DFT results

Task: estimate the DFT-r2SCAN result for LiSrAlF6 in P-31c.
Answer: vibrational entropy (50 K) 17.1 J/(mol K), vibrational entropy (100 K) 54.9 J/(mol K), vibrational entropy (200 K) 133.2 J/(mol K), vibrational entropy (298 K) 199.8 J/(mol K), vibrational entropy (600 K) 339.3 J/(mol K) and vibrational entropy (1000 K) 450.0 J/(mol K)

Task: estimate the DFT-r2SCAN result for BaNbVO6 in P3.
Answer: vibrational entropy (50 K) 21.6 J/(mol K), vibrational entropy (100 K) 60.3 J/(mol K), vibrational entropy (200 K) 134.1 J/(mol K), vibrational entropy (298 K) 194.4 J/(mol K), vibrational entropy (600 K) 327.6 J/(mol K) and vibrational entropy (1000 K) 436.5 J/(mol K)